a-GeSe; r2SCAN+rVV10 (remark: a learned potential made the glass; this method failed its lab check; its conductivities tend to be low); harmonic (Allen-Feldman) thermal conductivity at 100 K: 0.181 W/m·K; harmonic (Allen-Feldman) thermal conductivity at 150 K: 0.195 W/m·K; harmonic (Allen-Feldman) thermal conductivity at 200 K: 0.201 W/m·K; harmonic (Allen-Feldman) thermal conductivity at 250 K: 0.204 W/m·K; harmonic (Allen-Feldman) thermal conductivity at 400 K: 0.207 W/m·K; harmonic (Allen-Feldman) thermal conductivity at 500 K: 0.208 W/m·K
a-IGTO (In:Ga:Sn = 47:30:23); r2SCAN+rVV10 (remark: a learned potential made the glass; this method failed its lab check; its conductivities tend to be low); harmonic (Allen-Feldman) thermal conductivity at 100 K: 0.448 W/m·K; harmonic (Allen-Feldman) thermal conductivity at 150 K: 0.592 W/m·K; harmonic (Allen-Feldman) thermal conductivity at 200 K: 0.691 W/m·K; harmonic (Allen-Feldman) thermal conductivity at 250 K: 0.760 W/m·K; harmonic (Allen-Feldman) thermal conductivity at 400 K: 0.866 W/m·K; harmonic (Allen-Feldman) thermal conductivity at 500 K: 0.898 W/m·K
a-Hf₂₇.₇La₉.₁Al₂.₈O₃₄.₄N₂₆; r2SCAN+rVV10 (remark: a learned potential made the glass; this method failed its lab check; its conductivities tend to be low); harmonic (Allen-Feldman) thermal conductivity at 100 K: 0.381 W/m·K; harmonic (Allen-Feldman) thermal conductivity at 150 K: 0.510 W/m·K; harmonic (Allen-Feldman) thermal conductivity at 200 K: 0.609 W/m·K; harmonic (Allen-Feldman) thermal conductivity at 250 K: 0.681 W/m·K; harmonic (Allen-Feldman) thermal conductivity at 400 K: 0.797 W/m·K; harmonic (Allen-Feldman) thermal conductivity at 500 K: 0.833 W/m·K
a-Al-K-Si-Sr-O (cation ratio Al:K:Si:Sr = 54:25:16:5); r2SCAN+rVV10 (remark: a learned potential made the glass; this method failed its lab check; its conductivities tend to be low); harmonic (Allen-Feldman) thermal conductivity at 100 K: 0.396 W/m·K; harmonic (Allen-Feldman) thermal conductivity at 150 K: 0.540 W/m·K; harmonic (Allen-Feldman) thermal conductivity at 200 K: 0.638 W/m·K; harmonic (Allen-Feldman) thermal conductivity at 250 K: 0.707 W/m·K; harmonic (Allen-Feldman) thermal conductivity at 400 K: 0.824 W/m·K; harmonic (Allen-Feldman) thermal conductivity at 500 K: 0.862 W/m·K